DFT results

Within r²SCAN, LiNbO3 in #136 is found to have a D_calc of 2.56 g/cm3, an E_compound − E_competing phases of 386 meV per atom and an E_coh of 5.72 eV/atom. When LiNbO3 (R3c) is measured, the density is 4700 kg/m³ (single crystal, trigonal 3m).

RbLuO2 in #166 was studied in PBE, where its bulk modulus K equals 83 GPa.

Within r²SCAN, InCrS3 in R3c (remark: the magnetic order is undecided) is found to have a highest magnetic moment on any atom of 2.78 μ_B, a saturation magnetisation μ_0M_s of 0.36 T and a lowest energy among non-FM spin configurations, referenced to FM of 1 meV per magnetic atom.

Within HSE06, neutral V_N (site 8 of 8) in SnGe3Si2N8 in #6 (28-atom supercell) is found to have a calculated ε(lowest unoccupied) − ε(highest occupied) of 0.000 eV.